DFT results

crystal & space group & method & vibrational entropy at 50 K [J/(mol K)] & vibrational entropy at 100 K [J/(mol K)] & vibrational entropy at 200 K [J/(mol K)] & vibrational entropy at 298 K [J/(mol K)] & vibrational entropy at 600 K [J/(mol K)] & vibrational entropy at 1000 K [J/(mol K)] \\
\hline
GdBiO₄ & C2/c & DFT-r2SCAN & 11.4 & 38.4 & 91.8 & 135.6 & 228.6 & 301.8 \\